When Fe₈Al₃ (R-3m) is calculated with r²SCAN, the magnetization M is 1.77 μ_B/atom.
When Zr₂BS (R-3m) is calculated with r²SCAN, the unscreened intraband plasma energy is 4.88 eV, the smallest principal value of unscreened ħω_p is 2.89 eV, the ħω of the lowest plasmon is 19.62 eV, the interband transition threshold is 0.61 eV, the fraction of incident sunlight absorbed by an opaque specimen is 53 % and the fraction of daylight transmitted by a 10-nm-thick film is 30 %.
We ran HSE06 on a missing Ag atom (v_Ag) in AgZn₂AlSe₄ (I-42m) (remark: further charges may be stable) and found that its (-1/+1) CTL above the VBM is 0.19 eV and its (-1/+1) CTL below the CBM is 2.02 eV.
When SiH4 (I-43m) is calculated with optPBE-vdW, the me* is 1.01 m_0.
When electrons in WMoO6 (Amm2) is calculated with HSE06 + SOC, the Seebeck coefficient at 600 K and a carrier concentration of 1e+18 cm⁻³ is -648 uV/K, the Seebeck coefficient at 600 K and a carrier concentration of 1e+19 cm⁻³ is -451 uV/K, the Seebeck coefficient at 600 K and a carrier concentration of 1e+20 cm⁻³ is -263 uV/K and the Seebeck coefficient at 600 K and a carrier concentration of 1e+21 cm⁻³ is -90 uV/K.
When BaInSn (Imm2) is calculated with r²SCAN, the electric field gradient Vzz at In is 3.46 ×10²¹ V/m², the (Vxx − Vyy)/Vzz at the In site is 0.10, the absolute value of the nuclear quadrupole coupling constant of indium is 64.7 MHz, the In NQR frequency ν_NQR (highest line) is 10.8 MHz, the electric field gradient Vzz at Sn is -16.1 ×10²¹ V/m² and the (Vxx − Vyy)/Vzz at the Sn site is 0.20.
When Y₄PdIn₁₂ (Im-3m) is calculated with r²SCAN, the reflectivity at 450 nm is 66 %, the reflectivity at 550 nm is 69 %, the reflectivity at 633 nm is 68 % and the reflectivity at 650 nm is 67 %.
When Ta₆VMo₅ (Immm) is calculated with r²SCAN, the atomic volume is 16.6 Å^3/atom.
We ran r²SCAN on Si(001) covered by NiSi₂, with segregated Pt and found that its interface energy is 0.17 J/m².
We ran r2SCAN+rVV10 on Cs₂Te (Pnma) and found that its bulk elastic modulus is 9 GPa.
When ZnMoO4 (P2/c) (+1.5% uniaxial strain along [001]) is calculated with r²SCAN, the lowest q = 0 optical phonon frequency ν_opt (minus sign if imaginary) is 87.76 cm^-1.
We ran r²SCAN on LiGaGe (P6₃mc) and found that its (Vxx − Vyy)/Vzz at the Ge site is 0.00, its absolute value of the nuclear quadrupole coupling constant of germanium is 13.0 MHz and its Ge NQR frequency ν_NQR (highest line) is 2.17 MHz.
We ran r²SCAN on Ba₃CaPdO₆ (R-3c) and found that its average Ba vibrational frequency ωav is 109 cm^-1, its average Ca vibrational frequency ωav is 252 cm^-1, its average Pd vibrational frequency ωav is 246 cm^-1 and its average O vibrational frequency ωav is 362 cm^-1.
When TlCoCrSe₃ (P2₁/m) is calculated with r²SCAN, the hole mass along the a-axis is 0.37 m_0, the effective hole mass parallel to b is 1.0 m_0 and the out-of-plane hole effective mass (⊥ ab) is 23 m_0.
When RuAl₂(001) with a TeO₃(01-12) overlayer, lattice match 2 is calculated with r2SCAN+rVV10 with HSE06 band edges, the valence band offset (film relative to the substrate) is -3.61 eV and the conduction band offset (film relative to the substrate) is -1.06 eV.
We ran r²SCAN on Ta3W5 (P4/mmm) and found that its Ta 5d partial density of states at the Fermi level per eV per Ta atom is 0.33 and its W 5d partial density of states at the Fermi level per eV per W atom is 0.33.